With DFT (r2SCAN), we obtain for Th2B2C3 [Pnnm] an elastic modulus c44 of 78.8 GPa, an elastic modulus c55 of 79.8 GPa and an elastic modulus c66 of 130 GPa.